r2SCAN with HSE06's shift gives amorphous Zr63Si22Hf15 oxynitride with 11% N (remark: a learned potential made the glass) a computed Tauc band gap of 4.259 eV and a refractive index at 633 nm of 2.121. r2SCAN predicts that rhombohedral CuAsS2 (#148) has a Cu-site V_zz of 10.2 ×10²¹ V/m², an EFG asymmetry parameter η at the Cu site of 0.11, a magnitude of the Cu quadrupole coupling constant of 54.4 MHz, a Cu NQR frequency ν_NQR (highest line) of 27.2 MHz, an As-site V_zz of -19.1 ×10²¹ V/m² and an EFG asymmetry parameter η at the As site of 0.36. r2SCAN+U gives tetragonal strontium chromite (#127) an electron mass m* in the basal (ab) plane of 14 m_e and an effective electron mass in the c direction of 11 m_e. r2SCAN and r2SCAN+rVV10 gives orthorhombic arsenic pentaselenide (#43) an ε_s of 7.3. r2SCAN predicts that orthorhombic RhNiAg2Al4 intermetallic (#44) has a crystal density of 7.074 g/cm³, a mean nearest-neighbour distance of 2.595 Å, an a-axis lattice constant of 6.090 Å, a b of 6.106 Å, a lattice parameter c of 12.25 Å and an average distance from the Ag site to its first coordination shell of 2.756 Å. r2SCAN predicts that tetragonal barium lead zinc fluoride BaPbZn2F8 (#82) has a Ba-site V_zz of -4.29 ×10²¹ V/m², an EFG asymmetry parameter η at the Ba site of 0.00, a magnitude of the Ba quadrupole coupling constant of 24.5 MHz, a Ba NQR frequency ν_NQR (highest line) of 12.2 MHz, a Pb-site V_zz of -2.07 ×10²¹ V/m² and an EFG asymmetry parameter η at the Pb site of 0.00. r2SCAN+rVV10 gives monoclinic lanthanum silver selenide LaAgSe2 (#14) an Ag 4d PDOS per atom integrated over occupied states of 9.8, a centroid of the occupied Ag 4d PDOS (E_VBM = 0) of -3.99 eV, a La 5d PDOS per atom integrated over occupied states of 1.8, a La 4f PDOS per atom integrated over occupied states of 0.2, a centroid of the occupied La 4f PDOS (E_VBM = 0) of -1.44 eV and a Se 4p PDOS per atom integrated over occupied states of 4.7. r2SCAN predicts that orthorhombic MgPtGa2 intermetallic (#63) has a Pt–Ga nearest-neighbor distance of 2.59 Å and a Mg–Pt nearest-neighbor distance of 2.65 Å. r2SCAN gives CaCo4Ga8 (I4/mmm) a Co 3d PDOS per atom integrated over occupied states of 7.9, a band center ε_3d − E_F of occupied Co states of -1.96 eV, a Ga 4s PDOS per atom integrated over occupied states of 1.1, a band center ε_4s − E_F of occupied Ga states of -6.95 eV, a Ga 4p PDOS per atom integrated over occupied states of 2.3 and a band center ε_4p − E_F of occupied Ga states of -4.14 eV. r2SCAN+U+rVV10 gives monoclinic thallium manganese tin bromide TlMnSnBr5 (#15) a distance to the convex hull of 88 meV atom⁻¹, a crystal density of 4.65 g/cm³ and a ΔH_f (incl. SOC) of -0.924 eV/atom. DD-RSH-CAM with spin-orbit coupling predicts that AgCdBS3 (Cc) has a computed E_g of 2.92 eV. r2SCAN gives tetragonal scandium iron germanide ScFe4Ge2 (#136) a Ge 4p PDOS per atom integrated over occupied states of 3.4 and a band center ε_4p − E_F of occupied Ge states of -3.65 eV. r2SCAN with spin–orbit coupling predicts that free carriers (electrons) in tetragonal copper selenophosphate (#121) (remark: The undoped crystal's own electrons and holes change the coefficient by 10 μV/K or more up to 10¹⁸ per cm³ at 300 K, up to 10¹⁹ at 600 K and up to 10²⁰ at 900 K, and the second set's often at heavier doping and lower temperature too. Those values hang on the gap, and on giving electrons and holes the same relaxation time. r2SCAN usually makes a gap too narrow. HSE06 gives these bands a gap of 0.89 eV) has a maximum PF/τ at 600 K with a Seebeck coefficient of at least 100 μV/K in magnitude of 15 ×10¹⁰ W/(m K² s). r2SCAN predicts that MgPdGa (I4mm) has an electronic density of states near the Fermi level (within about 0.2 eV) of 0.270 states/eV per atom, a mean Fermi velocity ⟨v_F⟩ of 8.968 10⁵ m/s, a Drude plasma energy ħω_p averaged over directions of 6.248 eV, an intraband plasma energy for polarisation parallel to the basal plane of 6.648 eV, a free-carrier plasma energy in the c direction of 5.357 eV and a ⟨ρλ⟩ (orientational average) of 12.01 10⁻¹⁶ Ω m². r2SCAN gives orthorhombic Mg2Cu2Zn intermetallic (#71) a magnitude of the Cu quadrupole coupling constant of 23.6 MHz, a Cu NQR frequency ν_NQR (highest line) of 13.4 MHz, a Zn-site V_zz of 6.97 ×10²¹ V/m², an EFG asymmetry parameter η at the Zn site of 0.63, a magnitude of the Zn quadrupole coupling constant of 20.6 MHz and a Zn NQR frequency ν_NQR (highest line) of 5.78 MHz. r2SCAN with spin–orbit coupling predicts that p-type conduction in rhombohedral stannum indium sulfide (#160) (remark: The undoped crystal's own electrons and holes change the coefficient by 10 μV/K or more up to 10¹⁸ per cm³ at 600 K and up to 10¹⁹ at 900 K, and the second set's often at heavier doping and lower temperature too. Those values, of which some even have their sign reversed, hang on the gap, and on giving electrons and holes the same relaxation time. r2SCAN usually makes a gap too narrow. HSE06 gives these bands a gap of 1.26 eV) has a S at carrier concentration 1e+18 cm⁻³ and T = 300 K of 738 μV/K, a S at carrier concentration 1e+19 cm⁻³ and T = 300 K of 539 μV/K, a S at carrier concentration 1e+20 cm⁻³ and T = 300 K of 340 μV/K and a S at carrier concentration 1e+21 cm⁻³ and T = 300 K of 140 μV/K.